Computed values

| Crystal | Space group | System | Theory | Result |
|---|---|---|---|---|
| CoPtSn4 | R-3m | 119Sn Mössbauer spectrum | r2SCAN meta-GGA | ⟨δ⟩ relative to CaSnO₃ or SnO₂ 1.86 mm/s |
| Ca₄CuGa₃ | Pmm2, orthorhombic | - | r2SCAN meta-GGA | avg. Bader charge (Ca) 1.33 e; avg. Bader charge (Cu) -1.26 e; avg. Bader charge (Ga) -1.36 e |
| CuMg₁₄Ni | Amm2, orthorhombic | - | r2SCAN meta-GGA | avg. Bader charge (Ni) -3.71 e; avg. Bader charge (Cu) -3.07 e |
| BeSe₂Zn | R3m, rhombohedral | - | r2SCAN meta-GGA | first-neighbor distance r(Be–Se) 2.22 Å; first-neighbor distance r(Zn–Se) 2.40 Å |